DFT results

Formula & Symmetry & Method & Result \\
\hline
orthorhombic LaNi$_6$Al$_6$ & Immm, No. 71 & r2SCAN & maximum ρλ over the transport axes 21.3 ×10⁻¹⁶ Ω m² \\
monoclinic Ag$_7$Zn$_4$Al & C2/m, No. 12 & r2SCAN & maximum ρλ over the transport axes 10.6 ×10⁻¹⁶ Ω m² \\
Nb3Fe8Ir & P3m1 & r2SCAN & maximum ρλ over the transport axes 23.5 ×10⁻¹⁶ Ω m²; spin polarization of the current 14 % \\
orthorhombic La$_2$Mg$_4$CoPd & Amm2, No. 38 & r2SCAN & maximum ρλ over the transport axes 48.1 ×10⁻¹⁶ Ω m²; spin polarization of the current 29 % \\
orthorhombic YbCmSe$_3$ & Cmcm, No. 63 & r2SCAN+rVV10 & maximum ρλ over the transport axes 143 ×10⁻¹⁶ Ω m²; spin polarization of the current -12 % \\
hexagonal FeIrGa & P$\bar{6}$2m, No. 189 & r2SCAN & maximum ρλ over the transport axes 22.1 ×10⁻¹⁶ Ω m²; spin polarization of the current 61 % \\
tetragonal PdPt$_4$Ag & P4/mmm, No. 123 & r2SCAN & maximum ρλ over the transport axes 12.9 ×10⁻¹⁶ Ω m²; spin polarization of the current 4 % \\
hexagonal V$_5$Si$_3$N & P6$_3$/mcm, No. 193 & r2SCAN & maximum ρλ over the transport axes 17.0 ×10⁻¹⁶ Ω m² \\
monoclinic Ta$_5$Mo & C2/m, No. 12 & r2SCAN & maximum ρλ over the transport axes 10.7 ×10⁻¹⁶ Ω m² \\
Ba12RhPd5 & C2/m & r2SCAN+rVV10 & maximum ρλ over the transport axes 93.6 ×10⁻¹⁶ Ω m² \\
tetragonal Ni$_{12}$ZnSb$_3$ & P4/mmm, No. 123 & r2SCAN & maximum ρλ over the transport axes 36.9 ×10⁻¹⁶ Ω m²; spin polarization of the current 35 % \\
orthorhombic ScZr$_2$Ru & Immm, No. 71 & r2SCAN & maximum ρλ over the transport axes 16.8 ×10⁻¹⁶ Ω m² \\